* YOs2GeP (I4mm): HISS cell volume V 163.8 Å³, number of atoms in the cell 10
* Au3AsSe3 (R3c): r²SCAN cell volume V (hexagonal axes, Z = 6) 1020 Å³
* CdNi2F6 (P42/mnm): r2SCAN+U cell volume V (18 atoms) 223.4 Å³, volume per atom 12.41 Å³
* m-ZrO2: optB86b-vdW cell volume V (Z = 4) 141.1 Å³
* TbPd2P2 (P4/nmm): r²SCAN cell volume V (10 atoms) 169.9 Å³
* ullmannite-type IrBiTe: SOGGA11 cell volume V (12 atoms) 277.3 Å³, volume per atom 23.11 Å³
* InGa3P2As2 (Cm): GAM cell volume V (16 atoms) 385.8 Å³
* CaMgIn (P4/nmm): r2SCAN+SOC cell volume V (Z = 2) 166.9 Å³
* InGa2BSb4 (Pm): PBEsol cell volume V (Z = 1) 216.3 Å³
* Sc3Ti4ReN8 (Cm): r²SCAN cell volume V 323.5 Å³, number of atoms in the cell 32
* NaRuO2 (C2/m): r2SCAN+rVV10 cell volume V 85.04 Å³, number of atoms in the cell 8
* Cu2CdSnSTe3 (Cm): PBEsol cell volume V (Z = 2) 432.0 Å³, volume per atom 27.00 Å³
* Ge4NbN7 (F-43m): r²SCAN cell volume V 617.3 Å³, number of atoms in the cell 48
* Tl2SbBi (P-4m2): r²SCAN cell volume V (Z = 1) 157.3 Å³
* CS2 (P42/mnm): LDA cell volume V (6 atoms) 136.5 Å³
* BaI4 (C2/m): r2SCAN+rVV10 cell volume V (10 atoms) 470.8 Å³